Calculated properties

With DFT (r2SCAN), we obtain for RbS4TiV (#8) a maximum integrated spin magnetization within an atomic sphere of 1.59 Bohr magnetons.
Calculations on Cu2GeMnS2Te2 (#5) with DFT (r2SCAN) yield a maximum integrated spin magnetization within an atomic sphere of 4.17 Bohr magnetons.
With r2SCAN+U, we obtain for As2FeO8Tl (#119) a maximum integrated spin magnetization within an atomic sphere of 4.14 Bohr magnetons.
Calculations on Co2Gd2O7Sr (#4) with r2SCAN+U yield a maximum integrated spin magnetization within an atomic sphere of 6.85 Bohr magnetons, an avg. spin splitting (VBM − 1 eV to VBM) of 0.034 eV and a mean spin splitting ⟨ΔE_s⟩ of the empty bands (lowest 1 eV) of 0.010 eV.
Calculations on Ba2Mn(PO4)2 (P21/c) with r2SCAN+U yield a maximum integrated spin magnetization within an atomic sphere of 4.23 Bohr magnetons and an energy by which the best altermagnetic configuration is favored over the best non-altermagnetic one of -2.5 meV per magnetic atom.
With r2SCAN+U, we obtain for CsK2MnO8P2 (#12) a maximum integrated spin magnetization within an atomic sphere of 3.42 Bohr magnetons.
Calculations on La2Co3RhAs4 (P-4m2) with DFT (r2SCAN) yield a maximum integrated spin magnetization within an atomic sphere of 1.48 Bohr magnetons.
With DFT (r2SCAN), we obtain for Zr2FeGe2 (P4/mbm) a maximum integrated spin magnetization within an atomic sphere of 2.74 Bohr magnetons, an avg. spin splitting (VBM − 1 eV to VBM) of 0.045 eV, a mean spin splitting ⟨ΔE_s⟩ of the empty bands (lowest 1 eV) of 0.063 eV, a maximum spin polarisation of the current of 0.0 % and an energy by which the best altermagnetic configuration is favored over the best non-altermagnetic one of 34 meV per magnetic atom.
Calculations on pyrite-type MnS2 with DFT (r2SCAN) yield a maximum integrated spin magnetization within an atomic sphere of 4.28 Bohr magnetons and an energy by which the best altermagnetic configuration is favored over the best non-altermagnetic one of -4.3 meV per magnetic atom. As measured, it has an ordered moment of 5 μB (for Mn, 4.2 K).
Calculations on AgO8P2W (#12) with r2SCAN+U yield a maximum integrated spin magnetization within an atomic sphere of 0.47 Bohr magnetons.
With r2SCAN+U, we obtain for Al2FeO8Te (#65) a maximum integrated spin magnetization within an atomic sphere of 1.76 Bohr magnetons.